Calculations on AgZn2AlSe4 (I-4) with DD-RSH-CAM with spin-orbit coupling yield a calculated minimum direct energy gap less the fundamental gap with the dielectric-dependent range-separated hybrid DD-RSH-CAM of 0.00 eV.
With DD-RSH-CAM with spin-orbit coupling, we obtain for orthorhombic ScSbS3 (Pnma) a calculated minimum direct energy gap less the fundamental gap with the dielectric-dependent range-separated hybrid DD-RSH-CAM of 0.07 eV.
Calculations on orthorhombic Sc2ErLaO6 (Pmc21) with DD-RSH-CAM (remark: 4f levels left out) yield a calculated minimum direct energy gap less the fundamental gap with the dielectric-dependent range-separated hybrid DD-RSH-CAM of 0.00 eV.